Computed values

At the DFT (LDA) level, Al<sub>2</sub>InPAs<sub>2</sub> (P3m1) shows a unit-cell volume of 138.5 Å³, a number of formula units Z of 1 and a volume per atom of 23.08 Å³. According to LAK, MoGe<sub>2</sub> (molybdenum digermanide) (P6<sub>2</sub>22) has a unit cell volume of 139.3 Å³ and a number of formula units Z of 3. At the DFT (LDA) level, Mg2PBr (P-6m2) shows a conventional cell volume of 94.09 Å³, a number of atoms in the cell of 4 and a volume per atom of 23.52 Å³. According to vdW-DF3-opt1, Cs3RbCu2AsP (Pm) has a volume of the conventional unit cell (8 atoms) of 249.3 Å³. At the DFT-HSE06 level, Ir<sub>2</sub>YCa (P4/mmm) shows a cell volume V (4 atoms) of 78.55 Å³ and a volume per atom of 19.64 Å³. At the PET-OMat-S (machine-learned potential) level, ZrAg<sub>3</sub>Se<sub>4</sub> (Amm2) shows a unit cell volume (Z = 2) of 448.5 Å³ and a volume per atom of 28.03 Å³. At the DFT-r2SCAN level, SnCu<sub>8</sub>Mg<sub>3</sub> (R3m) shows a unit cell volume (hexagonal axes, Z = 3) of 509.4 Å³. According to DFT-PBEsol, TlLaTe<sub>2</sub> (R-3m) has a cell volume (hexagonal axes) of 432.4 Å³ and a number of formula units Z of 3. According to DFT-HSE06, Y2PtZn (P4/mmm) has a cell volume (Z = 1) of 88.32 Å³ and a volume per atom of 22.08 Å³. According to DFT-r2SCAN, Al<sub>2</sub>GaP<sub>2</sub>As (Imm2) has a volume of the unit cell of 254.7 Å³ and a number of formula units Z of 2. At the DFT-r2SCAN level, Mn2BPN4 (I-4) shows a volume of the conventional unit cell (16 atoms) of 147.8 Å³. According to MACE-MPA-0+D3(BJ) (machine-learned potential), B<sub>7</sub>As<sub>2</sub>Sb<sub>5</sub> (R3m) has a unit cell volume (hexagonal axes) of 709.4 Å³, a number of formula units Z of 3 and a volume per atom of 16.89 Å³. At the r²SCAN+rVV10 level, Ba<sub>2</sub>K<sub>2</sub>Te<sub>3</sub> (P4/nmm) shows a unit cell volume (14 atoms) of 580.4 Å³. According to vdW-DF3-opt2, nickel(II) orthosilicate spinel has a conventional cell volume (56 atoms) of 524.7 Å³. At the DFT-r2SCAN level, V<sub>2</sub>Ti<sub>2</sub>C<sub>3</sub> (R3m) shows a unit cell volume (hexagonal axes) of 223.4 Å³, a number of formula units Z of 3 and a volume per atom of 10.64 Å³. At the vdW-DF2 level, orthorhombic zinc germanium nitride shows a cell volume V of 200.5 Å³, a number of atoms in the cell of 16 and a volume per atom of 12.53 Å³. At the DFT-r2SCAN level, PdLaSbO<sub>6</sub> (P-31c) shows a cell volume V (18 atoms) of 248.2 Å³. At the PET-OMat-S (machine-learned potential) level, Gd2MoO6 (I-42m) shows a cell volume of 270.8 Å³, a number of formula units Z of 2 and a volume per atom of 15.04 Å³. At the DFT (LDA) level, BiMgSr<sub>2</sub>O<sub>6</sub> (Fm-3m) shows a cell volume V (40 atoms) of 529.4 Å³. At the r²SCAN+rVV10 level, TaTl<sub>2</sub>Br<sub>4</sub>Cl<sub>2</sub> (C2/m) shows a unit cell volume of 523.8 Å³ and a number of atoms in the cell of 18. At the DFT-PBE level, cuprite dicopper oxide shows a unit-cell volume (Z = 2) of 79.08 Å³ and a volume per atom of 13.18 Å³. At the DFT-r2SCAN level, BiPbRh<sub>4</sub>Y<sub>2</sub> (R-3m) shows a cell volume V (hexagonal axes) of 454.8 Å³, a number of atoms in the cell of 24 and a volume per atom of 18.95 Å³. At the DFT-r2SCAN level, Sc5Pb3 (P63/mcm) shows a cell volume V (16 atoms) of 388.0 Å³ and a volume per atom of 24.25 Å³. At the DFT-HSE06 level, TiLaSbO<sub>6</sub> (P312) shows a volume of the conventional unit cell of 121.9 Å³, a number of formula units Z of 1 and a volume per atom of 13.54 Å³. At the PET-MAD-S 1.6 (machine-learned potential) level, LaAuZnAl2 (I-4m2) shows a unit cell volume of 202.6 Å³ and a number of formula units Z of 2. According to DFT-PBEsol, CuNiTh (Pnma) has a cell volume of 209.4 Å³, a number of atoms in the cell of 12 and a volume per atom of 17.45 Å³. At the MACE-MPA-0 (machine-learned potential) level, hexagonal nickel(II) selenide (P6<sub>3</sub>/mmc) shows a volume of the conventional unit cell (4 atoms) of 62.36 Å³. According to DFT-r2SCAN, CoY<sub>4</sub>Sb (P2<sub>1</sub>/m) has a unit-cell volume (12 atoms) of 322.0 Å³. According to DFT-PBEsol, Nb<sub>3</sub>Hf<sub>2</sub>SiCN<sub>3</sub> (Imm2) has a volume of the conventional unit cell (Z = 2) of 244.2 Å³. At the PBE+D3(BJ) level, GaSbSTe2 (R3m) shows a volume of the unit cell (hexagonal axes) of 383.2 Å³, a number of formula units Z of 3 and a volume per atom of 25.55 Å³. At the DFT-PBE level, Co<sub>6</sub>W<sub>2</sub>P<sub>3</sub> (Pmmn) shows a cell volume (22 atoms) of 252.8 Å³. At the DFT-r2SCAN level, Mg<sub>6</sub>GeSe<sub>8</sub> (Fm-3m) shows a unit-cell volume (60 atoms) of 1295 Å³.